Simulation summary

GaCr6As in R-3 was studied in r2SCAN meta-GGA, where its volume of the conventional unit cell (hexagonal axes, Z = 3) equals 349.0 Å³ and its volume per atom equals 14.54 Å³.

Within r2SCAN meta-GGA, V5Mg8O16 in C2/m is found to have a volume of the conventional unit cell of 577.1 Å³ and a number of atoms in the cell of 58.

Within r2SCAN meta-GGA, BiMg4KAs2 in P4mm is found to have a volume of the conventional unit cell (8 atoms) of 218.7 Å³.

L12 FePt3 in Pm-3m was studied in DFT (PBE) (remark: not the ground state), where its volume of the conventional unit cell equals 59.67 Å³, its number of formula units Z equals 1 and its volume per atom equals 14.92 Å³.

Cu3RuTi4 in Pmm2 was studied in PET-OMat-S (machine-learned potential), where its volume of the conventional unit cell equals 116.4 Å³, its number of formula units Z equals 1 and its volume per atom equals 14.55 Å³.

Within r2SCAN meta-GGA, Fe4O5 in Cmcm is found to have a volume of the conventional unit cell (Z = 4) of 351.4 Å³.

Within r2SCAN meta-GGA, GaPrMg in P-62m is found to have a volume of the conventional unit cell of 221.4 Å³, a number of formula units Z of 3 and a volume per atom of 24.60 Å³.

GeBiSbSe4 in I-4m2 was studied in optB88-vdW, where its volume of the conventional unit cell equals 398.7 Å³, its number of formula units Z equals 2 and its volume per atom equals 28.48 Å³.

Within r2SCAN meta-GGA, NiCu in Pm-3m is found to have a volume of the conventional unit cell (Z = 1) of 21.83 Å³.

WV3O8 in Pmmm was studied in PET-OMat-S (machine-learned potential) (remark: doubtful: it relaxed to a cell whose proportions differ from the given one's by over 8%), where its volume of the conventional unit cell (Z = 1) equals 131.2 Å³.

Within r2SCAN meta-GGA, MgCrVO4 in Imma is found to have a volume of the conventional unit cell of 292.6 Å³ and a number of formula units Z of 4.

Within DFT (PBE), Sb3As in R-3m is found to have a volume of the conventional unit cell (hexagonal axes, Z = 6) of 720.3 Å³.

GeNb4Se8 in P63mc was studied in r2SCAN+rVV10, where its volume of the conventional unit cell equals 610.2 Å³ and its number of formula units Z equals 2.

Within DFT (PBEsol), Ta2VCN2 in Cm is found to have a volume of the conventional unit cell of 121.7 Å³, a number of atoms in the cell of 12 and a volume per atom of 10.14 Å³.

Al2CdO4 in R3m was studied in SevenNet-0 (machine-learned potential), where its volume of the conventional unit cell (hexagonal axes, Z = 24) equals 1831 Å³.

Within r2SCAN+U, CuCd2(PO4)2 in P-1 is found to have a volume of the conventional unit cell of 164.2 Å³ and a number of formula units Z of 1.

Within r2SCAN meta-GGA, SnLi2TeO6 in Pnn2 is found to have a volume of the conventional unit cell (20 atoms) of 218.6 Å³.

Within r2SCAN meta-GGA, Mo2PrSi2C in P4/mmm is found to have a volume of the conventional unit cell of 97.02 Å³ and a number of atoms in the cell of 6.

Within DFT (PBE), NiFe in Pm-3m is found to have a volume of the conventional unit cell of 23.24 Å³ and a number of atoms in the cell of 2.

Within vdW-DF2, In2Li2GeSe6 in Cc is found to have a volume of the conventional unit cell of 1277 Å³ and a number of formula units Z of 4.

Sb2O3 in C2/m was studied in r2SCAN+rVV10, where its volume of the conventional unit cell (40 atoms) equals 696.0 Å³ and its volume per atom equals 17.40 Å³.

RuHfI6 in P-31m was studied in HSE06+D3, where its volume of the conventional unit cell equals 303.5 Å³ and its number of atoms in the cell equals 8.

Within r2SCAN meta-GGA, RbNbN2 in Pbca is found to have a volume of the conventional unit cell (Z = 16) of 1242 Å³ and a volume per atom of 19.40 Å³.

Zn3MgPb2S6 in Pm was studied in r2SCAN meta-GGA, where its volume of the conventional unit cell equals 276.7 Å³ and its number of atoms in the cell equals 12.